| Compound | Space group | Case | Theory | Result | experiment |
|---|---|---|---|---|---|
| Ta2O5 | I-4 | - | r²SCAN, harmonic | upper-to-lower edge frequency ratio of the lowest phonon band gap (r2SCAN, 1 if no gap) 1.01; zero-point energy (r2SCAN) 69.1 meV per atom; S_vib(298 K, r2SCAN) 142.1 J/(mol K) | Ta2O5 (phase not stated): standard entropy = 34.2 cal/(mol K) (298 K) |
| Sr2AlSbO6 | C2/m | element: Sb | r²SCAN, harmonic | upper-to-lower edge frequency ratio of the lowest phonon band gap (r2SCAN, 1 if no gap) 1.02; zero-point energy (r2SCAN) 64.7 meV per atom; S_vib(298 K, r2SCAN) 200 J/(mol K); centroid of the Sb-projected phonon DOS calculated with r2SCAN 262 1/cm; mean force constant of Sb (r2SCAN) 651 N/m | - |